First-principles data

KAg2YCl6 [R3] was studied in r²SCAN+rVV10 shifted to the HSE06 gap, where its refractive index extrapolated to infinite wavelength equals 1.79, its electronic contribution to the dielectric constant equals 3.20, its RI at 589 nm equals 1.82, its Δn(λ → ∞) equals 0.002, its birefringence at 589 nm equals 0.002 and its ν_d equals 34. Na2Ba6Si4O15 [P21/c] was studied in r²SCAN shifted to the HSE06 gap, where its refractive index extrapolated to infinite wavelength equals 1.74, its electronic contribution to the dielectric constant equals 3.04, its RI at 589 nm equals 1.76, its Δn(λ → ∞) equals 0.012, its birefringence at 589 nm equals 0.013 and its ν_d equals 55. CdAl2Te2Se2 [P1] was studied in r²SCAN+rVV10 shifted to the HSE06 gap, where its refractive index extrapolated to infinite wavelength equals 2.55, its electronic contribution to the dielectric constant equals 6.48, its RI at 589 nm equals 2.74, its Δn(λ → ∞) equals 0.038, its birefringence at 589 nm equals 0.056 and its E_onset (direct absorption, α = 1/μm) equals 2.81 eV. BaMg2Ti2O7 [Imm2] was studied in r²SCAN shifted to the HSE06 gap, where its refractive index extrapolated to infinite wavelength equals 2.08, its electronic contribution to the dielectric constant equals 4.32, its RI at 589 nm equals 2.14, its Δn(λ → ∞) equals 0.051, its birefringence at 589 nm equals 0.067 and its ν_d equals 25. Within r²SCAN+rVV10 shifted to the HSE06 gap, Ba3WP4 [Pbca] is found to have a refractive index extrapolated to infinite wavelength of 3.02, an electronic contribution to the dielectric constant of 9.13, a RI at 589 nm of 3.52, a Δn(λ → ∞) of 0.104, a birefringence at 589 nm of 0.514 and an E_onset (direct absorption, α = 1/μm) of 1.52 eV. Within r²SCAN shifted to the HSE06 gap, Fr2ZnF6 [Fm-3m] is found to have a refractive index extrapolated to infinite wavelength of 1.79, an electronic contribution to the dielectric constant of 3.19, a RI at 589 nm of 2.84, an E_onset (direct absorption, α = 1/μm) of 2.09 eV, a calculated absorption onset relative to the band gap of 0.00 eV and an E_onset (direct absorption, α = 10/μm) of 2.13 eV. Within r²SCAN+rVV10 shifted to the HSE06 gap, lead(II) selenide (PbSe) [P63/mmc] is found to have a refractive index extrapolated to infinite wavelength of 4.15, an electronic contribution to the dielectric constant of 17.3, a RI at 589 nm of 5.29, a Δn(λ → ∞) of 1.080, a birefringence at 589 nm of 1.697 and an E_onset (direct absorption, α = 1/μm) of 0.70 eV. In the lab, PbSe (Fm-3m) shows a refractive index of 4.64 (at 826.6 nm) and an electronic permittivity of 22.9 (low temperature). Within r²SCAN shifted to the HSE06 gap, TaNbRh2Sn2 [Pm] is found to have a refractive index extrapolated to infinite wavelength of 4.24, an electronic contribution to the dielectric constant of 18.0, a RI at 589 nm of 5.83, a Δn(λ → ∞) of 0.001, a birefringence at 589 nm of 0.029 and an E_onset (direct absorption, α = 1/μm) of 1.82 eV. C12H12Br2N2Zn [P-1] was studied in r²SCAN+rVV10 shifted to the HSE06 gap, where its refractive index extrapolated to infinite wavelength equals 1.76, its electronic contribution to the dielectric constant equals 3.08, its RI at 589 nm equals 1.79, its Δn(λ → ∞) equals 0.179, its birefringence at 589 nm equals 0.194 and its ν_d equals 28. Within r²SCAN shifted to the HSE06 gap, RbAg3Ca4F12 [Im-3] is found to have a refractive index extrapolated to infinite wavelength of 1.52, an electronic contribution to the dielectric constant of 2.32, a RI at 589 nm of 1.53, a ν_d of 67, an E_onset (direct absorption, α = 1/μm) of 5.33 eV and a calculated absorption onset relative to the band gap of 0.93 eV. Rb3LaCe2S6 [C2/m] was studied in r²SCAN+rVV10 shifted to the HSE06 gap, where its refractive index extrapolated to infinite wavelength equals 1.99, its electronic contribution to the dielectric constant equals 3.95, its RI at 589 nm equals 2.04, its Δn(λ → ∞) equals 0.091, its birefringence at 589 nm equals 0.106 and its ν_d equals 24. SrMgNiH4 [P213] was studied in r²SCAN shifted to the HSE06 gap, where its refractive index extrapolated to infinite wavelength equals 2.39, its electronic contribution to the dielectric constant equals 5.73, its RI at 589 nm equals 2.64, its ν_d equals 6.0, its E_onset (direct absorption, α = 1/μm) equals 2.93 eV and its calculated absorption onset relative to the band gap equals 0.13 eV.